DFT results

| crystal | space group | case | functional | remark | result |
|---|---|---|---|---|---|
| MgCd2Zn3O6 | P3m1, trigonal | - | PET-MAD-S 1.6 (machine-learned potential) | - | lowest optical phonon at the zone centre (negative if imaginary) 30.89 cm⁻¹; mean lattice thermal conductivity at 300 K 11.57 W/(m K); lattice thermal conductivity across the c axis at 300 K 14.89 W/(m K); lattice thermal conductivity along the c axis at 300 K 4.919 W/(m K); mean lattice thermal conductivity at 300 K with a single isotope of each element 12.24 W/(m K) |
| CeBiO2Cl2 | P4mm, tetragonal | - | r2SCAN+U | - | mean electron mass 0.34 electron masses |
| Sr2AlRuO6 | R-3m, rhombohedral | - | DFT-r2SCAN | - | distance to the next valence band of its spin 0.02 eV |
| wurtzite beryllium monoxide | P6_3mc, hexagonal | substitutional B on the Be site complexed with the H interstitial (B_Be–H_i) | DFT-HSE06 | B_Be–H_i(-4) may not be converged; B_Be(-4) can rearrange into a lower defect; B_Be(-4) may not be converged | binding energy (positive if they attract) (Fermi level at the conduction band's bottom) -0.18 eV |
| V3In | P6_3/mmc, hexagonal | - | MACE-MPA-0 (machine-learned potential) | - | lowest optical phonon at the zone centre (negative if imaginary) -41.77 cm⁻¹ |
| Sr3AlP3 | Pnma, orthorhombic | for T = 600 K | r2SCAN+rVV10 | - | frequency below which heat is carried (50%) 50 cm-1; frequency below which heat is carried (90%) 154 cm-1 |
| Cu2RhO2(SeO4) | C2/c, monoclinic | - | r2SCAN+U | - | energy of formation -0.77 eV per atom |
| La3Co3Al | Cmcm, orthorhombic | - | DFT-r2SCAN | - | largest spin moment within a sphere 1.51 μB; best other order less best altermagnet -107 meV per magnetic atom |
| Pt2Au2Cu3 | P-1 | (010) surface, 10.7 Å film | DFT-r2SCAN | - | surface energy 1.38 J/m² |
| RbPtO2 | Cmcm, orthorhombic | - | DFT-r2SCAN | - | quadrupole coupling size (O) 2.83 MHz; highest NQR line (O) 0.837 MHz |
| In2BiAs | I-42d, tetragonal | - | DFT-r2SCAN | - | bulk modulus 45 GPa |
| Zr3Ni2IrAl3 | P-62m | - | DFT-r2SCAN | - | mean Bader charge (Zr) 1.54 e; mean Bader charge (Ni) -2.30 e; mean Bader charge (Ir) -3.94 e; mean Bader charge (Al) 1.31 e |
| KTlSiSeS2 | C2/m | - | r2SCAN+rVV10 | - | mean electron mass 1.10 electron masses |
| Rb2MnCl2F4 | I4/mmm, tetragonal | - | DFT-HSE06 | - | calculated least direct gap 3.35 eV |
| magnesium zirconium trioxide (MgZrO3) | R3c, rhombohedral | (11-20) slab, terminated by O over 2 O | DFT-r2SCAN | - | outer atoms move out from slab middle (O) -0.10 Å |
| (210) CaPdSn surface | Pnma, orthorhombic | - | DFT-r2SCAN | - | work function 3.52 eV |